First-principles data

With r2SCAN meta-GGA, we obtain for CoNi2Sn2S2 (C2/m) a magnetic moment of 1.51 μB per formula unit.
With r2SCAN meta-GGA, we obtain for gallium aluminum arsenide (GaAl3As4) (P63mc) a magnetic moment of 0.00 μB per formula unit.